With r²SCAN, we obtain for Ag4Ga7Zn (P-3m1, No. 164) a cell volume (Z = 1) of 203.3 Å³.

Calculations on AlFe3Y2 (P63/mmc, No. 194) with r²SCAN yield a cell volume V of 212.7 Å³, a number of atoms in the cell of 12 and a volume per atom of 17.72 Å³.